Simulation summary

Compound  Theory  Phonon-corrected volume V at 300 K from the r2SCAN meta-GGA [A^3/atom]
chalcopyrite cadmium silicon diarsenide  r2SCAN, at 300 K with vibrations  24.11